Calculated properties

compound; symmetry; method; remark; result; experimental value
Co2Mn4Po; Cmcm, #63; DFT (r2SCAN); -; "ρ 7.53 g/cm3; formation energy with respect to competing phases 63 meV atom⁻¹; cohesive energy per atom 3.68 eV atom⁻¹; N(E_F) 0.27 per eV per atom"; -
NaCeP2O7; Pnma; r2SCAN+U; -; ρ 3.87 g/cm3; -
amorphous In0.77Zn0.13Ge0.1O1.48; -; r2SCAN+rVV10; a learned potential made the glass; mass density 6.49 g/cm3; -
CeNiGa2; Cmmm; DFT (r2SCAN); -; ρ 7.41 g/cm3; -
amorphous Fe47B29Co19Ta5; -; DFT (r2SCAN); a learned potential made the glass; "mass density 8.218 g/cm3; energy of formation ΔE_f -0.038 eV atom⁻¹"; -
SrTlBr3; Cmcm, #63; rev-vdW-DF2; -; "ρ 5.03 g/cm3; formation energy with respect to competing phases 24 meV atom⁻¹"; -
Zn2Be2SeS3; Pmn21; DFT (r2SCAN); -; "ρ 3.82 g/cm3; formation energy with respect to competing phases 57 meV atom⁻¹; cohesive energy per atom 3.75 eV atom⁻¹"; -
Nb2Sc2O7; Fd-3m, #227; DFT (r2SCAN); -; "ρ 5.225 g/cm3; avg. NN distance r_NN 2.070 Å; lattice constant a 9.952 Å; ⟨d⟩ from the Nb site to its 6 NNs 2.038 Å"; -
NdSb2; Cmce, #64; r2SCAN+rVV10; -; "ρ 7.34 g/cm3; formation energy with respect to competing phases 2 meV atom⁻¹; N(E_F) 0.25 per eV per atom"; -
Cr2GeTe3; P21/m, #11; r2SCAN+rVV10; -; "ρ 6.24 g/cm3; formation energy with respect to competing phases 28 meV atom⁻¹; cohesive energy per atom 3.53 eV atom⁻¹; N(E_F) 0.23 per eV per atom"; -
amorphous silicon zirconium oxynitride (Zr/(Si+Zr) = 0.14, N/(N+O) = 0.55); -; r2SCAN+rVV10; a learned potential made the glass; "mass density 3.218 g/cm3; modulus of elasticity 166.507 GPa; average cation coordination number 4.226; mean bond distance 1.784 Å; energy of formation ΔE_f -1.917 eV atom⁻¹"; -
Rh3ZrB; Pm-3m, #221; r2SCAN+rVV10; -; "ρ 9.90 g/cm3; formation energy with respect to competing phases 44 meV atom⁻¹; cohesive energy per atom 6.74 eV atom⁻¹; N(E_F) 0.02 per eV per atom"; -
ZrInNaTeSe6; C2, #5; r2SCAN+rVV10; -; "ρ 5.01 g/cm3; formation energy with respect to competing phases 68 meV atom⁻¹; cohesive energy per atom 3.69 eV atom⁻¹"; -
ordered NaAlTe1.5S0.5; C2, #5; r2SCAN+rVV10; -; "ρ 3.60 g/cm3; formation energy with respect to competing phases 16 meV atom⁻¹; cohesive energy per atom 3.48 eV atom⁻¹"; -
amorphous In0.53Ge0.22Zn0.13Al0.12O1.54; -; r2SCAN+rVV10; a learned potential made the glass; mass density 5.73 g/cm3; -
BiIrP; P21/c, #14; DFT (r2SCAN); -; "ρ 12.03 g/cm3; avg. NN distance r_NN 2.452 Å; lattice constant a 6.417 Å; unit-cell edge length b 6.308 Å; length of lattice vector c 6.389 Å; β angle of the conventional unit cell 112.6 degrees"; -
NbCo2BaN3; P21/c, #14; DFT (r2SCAN); -; "ρ 6.25 g/cm3; formation energy with respect to competing phases 57 meV atom⁻¹; cohesive energy per atom 5.32 eV atom⁻¹; N(E_F) 0.15 per eV per atom"; -
RhZrTe4; C2/m; r2SCAN+rVV10; -; "ρ 7.12 g/cm3; formation energy with respect to competing phases 25 meV atom⁻¹; cohesive energy per atom 4.38 eV atom⁻¹; N(E_F) 0.28 per eV per atom"; -
NiB31N32; C2, #5; r2SCAN+rVV10; -; "ρ 2.42 g/cm3; cohesive energy per atom 6.81 eV atom⁻¹"; -
CuBiOS; P4/nmm, #129; r2SCAN+D4; -; "ρ 8.41 g/cm3; formation energy with respect to competing phases -30 meV atom⁻¹"; -
Sn4Si3C; P3m1, #156; DFT (r2SCAN); -; "ρ 4.861 g/cm3; avg. NN distance r_NN 2.397 Å; lattice constant a 4.078 Å; length of lattice vector c 13.55 Å; d_avg (Sn site to first-shell neighbours) 2.543 Å"; -
Zr3Sr2O8; C2/m, #12; DFT (r2SCAN); -; "ρ 4.79 g/cm3; formation energy with respect to competing phases 62 meV atom⁻¹; cohesive energy per atom 6.90 eV atom⁻¹"; -
Cd2ZnSe3; I212121, #24; hybrid DFT (HSE06); -; "ρ 6.086 g/cm3; avg. NN distance r_NN 2.593 Å; lattice constant a 4.107 Å; unit-cell edge length b 7.265 Å; length of lattice vector c 19.28 Å; average distance from Zn to its 4 nearest neighbors 2.533 Å"; -
ZnCu2SiTeS3; Cm, #8; r2SCAN+rVV10; -; "ρ 4.71 g/cm3; formation energy with respect to competing phases 49 meV atom⁻¹; cohesive energy per atom 3.82 eV atom⁻¹"; -
InCoBaO4; C2/c, #15; r2SCAN+U; -; ρ 6.26 g/cm3; -
BaGe2P2; P42mc, #105; DFT (r2SCAN); -; "ρ 4.56 g/cm3; formation energy with respect to competing phases -21 meV atom⁻¹; cohesive energy per atom 3.94 eV atom⁻¹"; density = 4.6 g/cm³ (single crystal, measured density)
ZnAgBaO3; P4/nmm, #129; DFT (r2SCAN); -; "ρ 5.87 g/cm3; formation energy with respect to competing phases 315 meV atom⁻¹; cohesive energy per atom 3.79 eV atom⁻¹; N(E_F) 0.20 per eV per atom"; -
amorphous Ta55Si45 oxide; -; r2SCAN+rVV10; a learned potential made the glass; "mass density 5.230 g/cm3; modulus of elasticity 76.956 GPa; average cation coordination number 4.824; mean bond distance 1.824 Å; energy of formation ΔE_f -2.987 eV atom⁻¹"; -